Within GGA-PBEsol, La2FeO4 in Fmmm (remark: not the ground state) is found to have a total magnetic moment of 0.00 μB per formula unit.